Computed values

| compound | space group | method | result |
|---|---|---|---|
| Sr2Bi3 | C2/m | PBEsol | volume of the conventional unit cell (10 atoms) 344.0 Å³ |
| cubic PdOsAs | F-43m, No. 216 | PET-OMat-S (machine-learned potential) | volume of the conventional unit cell 195.9 Å³; number of formula units Z 4 |
| tetragonal ZrMnGeN3 | P4/nmm, No. 129 | r²SCAN | volume of the conventional unit cell (Z = 2) 142.7 Å³ |
| MgIrNbO6 | P42nm | r²SCAN | volume of the conventional unit cell 200.0 Å³; number of formula units Z 2 |
| hexagonal ZnCdCs2P2 | P-6m2, No. 187 | MS2 | volume of the conventional unit cell 183.6 Å³; number of atoms in the cell 6; volume per atom 30.60 Å³ |
| rhombohedral Sc4N3S | R-3m, No. 166 | r²SCAN | volume of the conventional unit cell (hexagonal axes, Z = 3) 307.4 Å³ |
| tetragonal Mn2LaSi2 | I4/mmm, No. 139 | r²SCAN | volume of the conventional unit cell 184.9 Å³; number of formula units Z 2; volume per atom 18.49 Å³ |
| trigonal Hf2CN4 | P-3m1, No. 164 | r2SCANh | volume of the conventional unit cell 85.75 Å³; number of atoms in the cell 7 |
| orthorhombic Gd3B2N3 | Cmmm, No. 65 | r²SCAN | volume of the conventional unit cell (Z = 2) 208.8 Å³ |
| WMo3 | Immm | PBEsol | volume of the conventional unit cell 123.3 Å³; number of formula units Z 2 |
| rhombohedral Na2GeB3 | R-3m, No. 166 | r2SCAN+rVV10 | volume of the conventional unit cell (hexagonal axes, 36 atoms) 536.8 Å³ |
| tetragonal Ni3Hf4P8 | P-4m2, No. 115 | r²SCAN | volume of the conventional unit cell (15 atoms) 221.5 Å³; volume per atom 14.77 Å³ |